DFT results

[r²SCAN] Ba2(O2)F2 (C2/m): average on-site force constant of Ba = 115 N/m, average on-site force constant of O = 163 N/m, average on-site force constant of F = 52 N/m
[r²SCAN+U] SrCr2F6 (C2/m): average on-site force constant of Sr = 119 N/m, average on-site force constant of Cr = 243 N/m, average on-site force constant of F = 97 N/m
[r²SCAN] Ba2Mn2As2O (C2/m): average on-site force constant of Ba = 67 N/m, average on-site force constant of Mn = 121 N/m, average on-site force constant of As = 108 N/m, average on-site force constant of O = 99 N/m
[r²SCAN+rVV10] SiS (Cmc21): average on-site force constant of Si = 271 N/m, average on-site force constant of S = 167 N/m
[r²SCAN+rVV10] YPS4 (P-1): average on-site force constant of Y = 134 N/m, average on-site force constant of P = 383 N/m, average on-site force constant of S = 156 N/m
[r²SCAN] YBiO3 (R-3): average on-site force constant of Y = 224 N/m, average on-site force constant of Bi = 197 N/m, average on-site force constant of O = 134 N/m
[r²SCAN+U] MgZnCoF6 (P-31c): average on-site force constant of Mg = 163 N/m, average on-site force constant of Zn = 184 N/m, average on-site force constant of Co = 219 N/m, average on-site force constant of F = 116 N/m
[r²SCAN+rVV10] RbAuS (Cmcm): average on-site force constant of Rb = 31 N/m, average on-site force constant of Au = 128 N/m, average on-site force constant of S = 135 N/m
[r²SCAN+U] Sr6Co5O15 (C2): average on-site force constant of Sr = 118 N/m, average on-site force constant of Co = 492 N/m, average on-site force constant of O = 192 N/m
[r²SCAN] BaRuO4 (P21/c): average on-site force constant of Ba = 84 N/m, average on-site force constant of Ru = 691 N/m, average on-site force constant of O = 212 N/m
[r²SCAN+U] Ca3FeRhO6 (R-3c): average on-site force constant of Ca = 118 N/m, average on-site force constant of Fe = 218 N/m, average on-site force constant of Rh = 597 N/m, average on-site force constant of O = 176 N/m
[r²SCAN+rVV10] La2TeS2 (Immm): average on-site force constant of La = 121 N/m, average on-site force constant of Te = 65 N/m, average on-site force constant of S = 93 N/m